Computed values

[r²SCAN+rVV10] BaCuSnSb in Cmcm: zz component of the Ba electric-field-gradient tensor in its principal axis system = 2.13 ×10²¹ V/m², barium electric field gradient (EFG) asymmetry parameter = 0.12, Ba quadrupolar coupling magnitude = 12.1 MHz, highest nuclear quadrupole resonance frequency of barium = 6.08 MHz, zz component of the Cu electric-field-gradient tensor in its principal axis system = -0.96 ×10²¹ V/m², copper electric field gradient (EFG) asymmetry parameter = 0.06
[DFT (r2SCAN)] KCeON in R3m: zz component of the K electric-field-gradient tensor in its principal axis system = -2.95 ×10²¹ V/m², potassium electric field gradient (EFG) asymmetry parameter = 0.00, K quadrupolar coupling magnitude = 4.31 MHz, highest nuclear quadrupole resonance frequency of potassium = 2.15 MHz, zz component of the Ce electric-field-gradient tensor in its principal axis system = 27.2 ×10²¹ V/m², cerium electric field gradient (EFG) asymmetry parameter = 0.00
[DFT (r2SCAN)] Y8C3Te2 in P-1: zz component of the Te electric-field-gradient tensor in its principal axis system = 4.42 ×10²¹ V/m², tellurium electric field gradient (EFG) asymmetry parameter = 0.36
[DFT (r2SCAN)] CaAg2Ge2 in P4/nmm: zz component of the Ca electric-field-gradient tensor in its principal axis system = 1.19 ×10²¹ V/m², calcium electric field gradient (EFG) asymmetry parameter = 0.00, Ca quadrupolar coupling magnitude = 1.18 MHz, highest nuclear quadrupole resonance frequency of calcium = 0.252 MHz
[DFT (r2SCAN)] MgAgSn in I4/mmm: zz component of the Mg electric-field-gradient tensor in its principal axis system = 0.11 ×10²¹ V/m², magnesium electric field gradient (EFG) asymmetry parameter = 0.00, Mg quadrupolar coupling magnitude = 0.546 MHz, highest nuclear quadrupole resonance frequency of magnesium = 0.164 MHz, zz component of the Ag electric-field-gradient tensor in its principal axis system = 0.97 ×10²¹ V/m², silver electric field gradient (EFG) asymmetry parameter = 0.00
[DFT (r2SCAN)] Cu2AuAl in I4/mmm: zz component of the Cu electric-field-gradient tensor in its principal axis system = 0.10 ×10²¹ V/m², copper electric field gradient (EFG) asymmetry parameter = 0.00, zz component of the Al electric-field-gradient tensor in its principal axis system = 0.58 ×10²¹ V/m², aluminum electric field gradient (EFG) asymmetry parameter = 0.00
[DFT (r2SCAN)] TiV2Pt in P42/mmc: zz component of the Ti electric-field-gradient tensor in its principal axis system = 4.39 ×10²¹ V/m², titanium electric field gradient (EFG) asymmetry parameter = 0.04, Ti quadrupolar coupling magnitude = 26.2 MHz, highest nuclear quadrupole resonance frequency of titanium = 5.62 MHz, zz component of the V electric-field-gradient tensor in its principal axis system = -1.36 ×10²¹ V/m²
[DFT (r2SCAN)] BaNbO2(AsO4) in P21/c: zz component of the Ba electric-field-gradient tensor in its principal axis system = -10.2 ×10²¹ V/m², barium electric field gradient (EFG) asymmetry parameter = 0.28, Ba quadrupolar coupling magnitude = 58.3 MHz, highest nuclear quadrupole resonance frequency of barium = 29.5 MHz, zz component of the Nb electric-field-gradient tensor in its principal axis system = -14.1 ×10²¹ V/m², niobium electric field gradient (EFG) asymmetry parameter = 0.45
[DFT (r2SCAN)] Y6As2PSe3 in C2/m: zz component of the As electric-field-gradient tensor in its principal axis system = 1.08 ×10²¹ V/m², arsenic electric field gradient (EFG) asymmetry parameter = 0.35, As quadrupolar coupling magnitude = 8.12 MHz, highest nuclear quadrupole resonance frequency of arsenic = 4.14 MHz, zz component of the P electric-field-gradient tensor in its principal axis system = 0.46 ×10²¹ V/m², phosphorus electric field gradient (EFG) asymmetry parameter = 0.69
[DFT (r2SCAN)] Y3RhAu in P21/c: zz component of the Rh electric-field-gradient tensor in its principal axis system = 7.51 ×10²¹ V/m², rhodium electric field gradient (EFG) asymmetry parameter = 0.68
[DFT (r2SCAN)] Sm3Ni6Ga2 in Im-3m: zz component of the Ni electric-field-gradient tensor in its principal axis system = -2.58 ×10²¹ V/m², nickel electric field gradient (EFG) asymmetry parameter = 0.06, Ni quadrupolar coupling magnitude = 10.1 MHz, highest nuclear quadrupole resonance frequency of nickel = 5.06 MHz, zz component of the Ga electric-field-gradient tensor in its principal axis system = 3.52 ×10²¹ V/m², gallium electric field gradient (EFG) asymmetry parameter = 0.00
[DFT (r2SCAN)] Ca2AuZnN in P21/m: zz component of the Zn electric-field-gradient tensor in its principal axis system = -10.6 ×10²¹ V/m², zinc electric field gradient (EFG) asymmetry parameter = 0.20, Zn quadrupolar coupling magnitude = 31.2 MHz, highest nuclear quadrupole resonance frequency of zinc = 9.30 MHz, zz component of the N electric-field-gradient tensor in its principal axis system = 3.09 ×10²¹ V/m², nitrogen electric field gradient (EFG) asymmetry parameter = 0.49
[DFT (r2SCAN)] MgTi3 in P-6m2: zz component of the Mg electric-field-gradient tensor in its principal axis system = -2.00 ×10²¹ V/m², magnesium electric field gradient (EFG) asymmetry parameter = 0.06, Mg quadrupolar coupling magnitude = 9.63 MHz, highest nuclear quadrupole resonance frequency of magnesium = 2.89 MHz
[DFT (r2SCAN)] Fe2CoAlC in P4/mmm: zz component of the Fe electric-field-gradient tensor in its principal axis system = -7.65 ×10²¹ V/m², iron electric field gradient (EFG) asymmetry parameter = 0.10, zz component of the Co electric-field-gradient tensor in its principal axis system = 1.42 ×10²¹ V/m², cobalt electric field gradient (EFG) asymmetry parameter = 0.45, Co quadrupolar coupling magnitude = 14.4 MHz, highest nuclear quadrupole resonance frequency of cobalt = 3.03 MHz
[DFT (r2SCAN)] La2Rh4BiAs3 in P-4m2: zz component of the La electric-field-gradient tensor in its principal axis system = 5.79 ×10²¹ V/m², lanthanum electric field gradient (EFG) asymmetry parameter = 0.27, La quadrupolar coupling magnitude = 28.8 MHz, highest nuclear quadrupole resonance frequency of lanthanum = 6.13 MHz, zz component of the Bi electric-field-gradient tensor in its principal axis system = -53.9 ×10²¹ V/m², bismuth electric field gradient (EFG) asymmetry parameter = 0.00
[DFT (r2SCAN)] TaNb4In in C2/m: zz component of the Ta electric-field-gradient tensor in its principal axis system = 19.8 ×10²¹ V/m², tantalum electric field gradient (EFG) asymmetry parameter = 0.27, Ta quadrupolar coupling magnitude = 1519 MHz, highest nuclear quadrupole resonance frequency of tantalum = 323 MHz, zz component of the In electric-field-gradient tensor in its principal axis system = -3.80 ×10²¹ V/m², indium electric field gradient (EFG) asymmetry parameter = 0.44
[DFT (r2SCAN)] Sr2Pt4CuSn3 in P-4m2: zz component of the Sr electric-field-gradient tensor in its principal axis system = 0.90 ×10²¹ V/m², strontium electric field gradient (EFG) asymmetry parameter = 0.84, Sr quadrupolar coupling magnitude = 6.61 MHz, highest nuclear quadrupole resonance frequency of strontium = 1.04 MHz, zz component of the Cu electric-field-gradient tensor in its principal axis system = 0.79 ×10²¹ V/m², copper electric field gradient (EFG) asymmetry parameter = 0.00
[DFT (r2SCAN)] Li2Mg3Au2Cd in P-4m2: zz component of the Cd electric-field-gradient tensor in its principal axis system = 0.45 ×10²¹ V/m², cadmium electric field gradient (EFG) asymmetry parameter = 0.00
[DFT (r2SCAN)] TbAl2Ge2 in P-3m1: zz component of the Al electric-field-gradient tensor in its principal axis system = -0.30 ×10²¹ V/m², aluminum electric field gradient (EFG) asymmetry parameter = 0.00, Al quadrupolar coupling magnitude = 1.06 MHz, highest nuclear quadrupole resonance frequency of aluminum = 0.318 MHz, zz component of the Ge electric-field-gradient tensor in its principal axis system = -1.84 ×10²¹ V/m², germanium electric field gradient (EFG) asymmetry parameter = 0.00
[DFT (r2SCAN)] MnCuAs in Pnma: zz component of the Mn electric-field-gradient tensor in its principal axis system = -1.73 ×10²¹ V/m², manganese electric field gradient (EFG) asymmetry parameter = 0.31, Mn quadrupolar coupling magnitude = 13.8 MHz, highest nuclear quadrupole resonance frequency of manganese = 4.06 MHz, zz component of the Cu electric-field-gradient tensor in its principal axis system = -0.54 ×10²¹ V/m², copper electric field gradient (EFG) asymmetry parameter = 0.29
[DFT (r2SCAN)] EuScAs in I4/mmm: zz component of the Eu electric-field-gradient tensor in its principal axis system = -2.17 ×10²¹ V/m², europium electric field gradient (EFG) asymmetry parameter = 0.00, Eu quadrupolar coupling magnitude = 47.4 MHz, highest nuclear quadrupole resonance frequency of europium = 14.2 MHz, zz component of the Sc electric-field-gradient tensor in its principal axis system = 1.17 ×10²¹ V/m², scandium electric field gradient (EFG) asymmetry parameter = 0.91
[DFT (r2SCAN)] Dy2RuB6 in Pbam: zz component of the Ru electric-field-gradient tensor in its principal axis system = -3.14 ×10²¹ V/m², ruthenium electric field gradient (EFG) asymmetry parameter = 0.23, Ru quadrupolar coupling magnitude = 34.9 MHz, highest nuclear quadrupole resonance frequency of ruthenium = 10.4 MHz
[DFT (r2SCAN)] Sr2Au9Zn3 in C222: zz component of the Sr electric-field-gradient tensor in its principal axis system = -0.34 ×10²¹ V/m², strontium electric field gradient (EFG) asymmetry parameter = 0.30, Sr quadrupolar coupling magnitude = 2.53 MHz, highest nuclear quadrupole resonance frequency of strontium = 0.419 MHz
[DFT (r2SCAN)] Ag2Au2Al in Cmc21: zz component of the Al electric-field-gradient tensor in its principal axis system = 1.79 ×10²¹ V/m², aluminum electric field gradient (EFG) asymmetry parameter = 0.13, Al quadrupolar coupling magnitude = 6.35 MHz, highest nuclear quadrupole resonance frequency of aluminum = 1.90 MHz